Computed values

| Compound | Space group | Theory | Potential-well depth of the polar phase (upper limit) [meV per atom] | Nonpolar reference energy per atom above the polar state [meV per atom] |
|---|---|---|---|---|
| ScInS<sub>2</sub> | R3m | r²SCAN | -7.6 | -7.6 |